Simulation summary

Task: estimate the r2SCAN with HSE06 band edges result for a vacancy on the Na sublattice (V_{Na}) in KNa2O(OH) (I4mm, No. 107) (remark: further charges may be stable).
Answer: zero-phonon line for electron capture in charge state 0 2.39 eV, dFC (electron capture, initial charge state 0) 0.98 eV, mean phonon energy ħω for electron capture at q = 0 99 meV, classical electron capture barrier ΔEb (initial charge 0) 0.51 eV and luminescence peak if a centre of charge 0 captures an electron radiatively 1.41 eV